{"formula": "HfMnPt2", "sg": "P4/mmm", "xc": "r²SCAN+SOC", "anisotropy constant K [MJ/m³]": -4.61, "E_MAE [meV per magnetic atom]": -1.9}
{"formula": "Fe6GeSi", "sg": "P4/mmm", "xc": "r²SCAN+SOC", "anisotropy constant K [MJ/m³]": 1.00, "E_MAE [meV per magnetic atom]": 0.097, "magnetic anisotropy field H_K [T]": 1.4, "magnetic hardness parameter √(K/(μ₀M_s²))": 0.63, "theoretical maximum energy product [kJ/m³]": 639, "magnetic polarization J (spin only) [T]": 1.79}
{"formula": "LaCrFeP2", "sg": "I-4m2", "xc": "r²SCAN+SOC", "anisotropy constant K [MJ/m³]": 1.76, "E_MAE [meV per magnetic atom]": 0.46, "magnetic anisotropy field H_K [T]": 8.7, "magnetic hardness parameter √(K/(μ₀M_s²))": 2.92, "theoretical maximum energy product [kJ/m³]": 51, "magnetic polarization J (spin only) [T]": 0.51}
{"formula": "TiCoNiGe", "sg": "F-43m", "xc": "r²SCAN+SOC", "anisotropy constant K [MJ/m³]": -0.32, "E_MAE [meV per magnetic atom]": -0.099}